DFT results

Crystal  Symmetry  Method  Energy above hull [meV/atom]  Cohesive energy [eV/atom]  States at Fermi level [per eV per atom]  Unenhanced Sommerfeld coefficient [mJ/(mol K²)]  Density [g/cm³]  Formation energy with spin-orbit coupling [eV/atom]
EuGdLiTe3  C2/m, no. 12  r2SCAN+rVV10  26  4.27  0.19  2.70  6.30  -1.625